{"compound": "Na₅InO₄", "space_group": "#111", "method": "r2SCAN", "volume of the conventional unit cell [Å³]": 164.1, "number of atoms in the cell": 10}